DFT (r2SCAN) predicts that Na4CaCl6 in Cmcm, orthorhombic has a calculated band gap of 5.59 eV.

DFT (r2SCAN) gives CsCuZnF6 in P312, trigonal a volume of 17.4 Å³ per atom.

r²SCAN+rVV10 gives Cs2PaI5F in I4mm an electrons per atom (filled shells, Cs 5p) of 6.0, a band centre from the valence band top (filled shells, Cs 5p) of -9.18 eV, an electrons per atom (filled shells, Pa 6d) of 1.8, a band centre from the valence band top (filled shells, Pa 6d) of -3.92 eV, an electrons per atom (filled shells, Pa 5f) of 1.9 and a band centre from the valence band top (filled shells, Pa 5f) of -1.15 eV.

DFT (r2SCAN) gives NaYCr2O8 in I-4m2, tetragonal a nearest neighbours (Cr–O) of 1.64 Å, a nearest neighbours (Y–O) of 2.32 Å and a nearest neighbours (Na–O) of 2.36 Å.

Experiment gives KN3 (I4/mcm) an electronic permittivity of 2.3. DFT (r2SCAN) gives tetragonal KN3 in I4/mcm an electronic permittivity by r2SCAN of 2.48.

DFT (r2SCAN) gives CrHfCN in Fdd2, orthorhombic a magnetic moment of 0.68 μB per atom.

r²SCAN+rVV10 gives YZnPS in R-3m, rhombohedral a bulk over shear modulus of 1.84, a longitudinal sound speed of 4.32 km/s, a transverse sound speed of 2.42 km/s, a mean sound speed of 2.69 km/s, a Debye temperature of 287 K and a minimum lattice thermal conductivity of 0.65 W/(m K).

r²SCAN+rVV10 gives Al2O3(100) [C2/m] grown on InP(110) [F-43m] a work of separation of 0.301 J/m², a shortest distance across of 2.91 Å and an interface dipole of 0.255 eV.

r²SCAN+rVV10 predicts that vacancy-ordered double perovskite rubidium hafnium chloride has a formation energy of -2.36 eV per atom.

r²SCAN+rVV10 gives amorphous silicon aluminum oxynitride (Si0.66Al0.34O0.563N0.845) (remark: a learned potential made the glass) a harmonic heat capacity (500 K) of 0.975 J/(g K) and a harmonic heat capacity (600 K) of 1.04 J/(g K).

r²SCAN+U gives MnFe3In3GaO12 in Cmcm, orthorhombic a largest atomic moment of 4.06 μB, a magnetisation of 0.00 T and a lead of parallel spins over the best other order of -119 meV per magnetic atom.

r²SCAN+rVV10 predicts that NpSe2BrCl in P-1, triclinic has a nearest neighbours (Se–Se) of 2.32 Å, a nearest neighbours (Np–Cl) of 2.72 Å and a nearest neighbours (Np–Br) of 2.88 Å.

DFT (r2SCAN) gives TmVO4 (thulium vanadate) in I4_1/amd, tetragonal (at 300 K) a frequency below which heat is carried (50%) of 65 cm-1 and a frequency below which heat is carried (90%) of 195 cm-1.

a fit to the RPA's screening (on r²SCAN's bands) predicts that AgGa3As2Se2 in P-4m2 has an inverse range of the screening of 1.20 Å⁻¹.

HSE06 + spin-orbit coupling gives electrons as charge carriers in half-Heusler ZrCoBi a Seebeck coefficient at 300 K (doping 1e+18 per cm³) of -640 μV/K, a Seebeck coefficient at 300 K (doping 1e+19 per cm³) of -442 μV/K, a Seebeck coefficient at 300 K (doping 1e+20 per cm³) of -246 μV/K and a Seebeck coefficient at 300 K (doping 1e+21 per cm³) of -81 μV/K.

r²SCAN with HSE06 band edges predicts that a vacant F site in Sr3B6O11F2 in P2_1, monoclinic (site 2a at 0.34 0.44 0.9, in the growth that favours it most) (remark: further charges may be stable) has a formation energy with Fermi level at valence band top (charge +1) of -3.40 eV, a formation energy with Fermi level at valence band top (charge 0) of 1.71 eV and a formation energy with Fermi level at valence band top (charge -1) of 7.85 eV.

the study of a defect (r²SCAN, against HSE06's band edges) gives Na replacing Ca in CaLaAgHgO4 in P2/m, monoclinic a defect's formation energy in mid-gap, under the growth that favours it of 0.07 eV.

r²SCAN with HSE06 band edges gives Fe on Au's site in Au2O3 in Fdd2 a transition level above valence band (+1/0) of 1.03 eV and a transition level below conduction band (+1/0) of 1.49 eV.

hybrid DFT (HSE06) gives AlTaO4 in Pbcn a calculated band gap of 5.02 eV.

r²SCAN+rVV10 predicts that Tl2LaYSe4 in P2/m, monoclinic has a formation energy of -1.62 eV per atom.

DFT (r2SCAN) predicts that NaYb(SO4)F in C2/c, monoclinic has a calculated band gap of 0.00 eV.

BEEF-vdW predicts that Pb2CdSnSe4 in R-3m, rhombohedral has a calculated smallest direct gap of 0.449 eV.

r²SCAN+U+rVV10 shifted to the HSE06 gap predicts that V(C4O4)(OH)·3H2O in P-1, triclinic has a refractive index at long wavelengths of 1.76, an electronic permittivity of 3.10, a refractive index at 589 nm of 1.82, a birefringence at long wavelengths of 0.376, a birefringence at 589 nm of 0.436 and a Abbe number of 16.

Measurements on Mg3Si4O10(OH)2 (P-1) find a density of 2.784 g/cm³ (talc, at STP) and a bulk modulus of 35.5 GPa (talc, isothermal, Birch-Murnaghan fit, in situ P-V-T diffraction). r²SCAN+rVV10 predicts that Mg3Si4O10(OH)2 in P-1 has a shear modulus of 34.8 GPa, a Young's modulus of 87.0 GPa, a Poisson ratio of 0.25, a density of 2.84 g/cm³, a hydrostatic bulk modulus of 42.9 GPa and a universal anisotropy index of 16.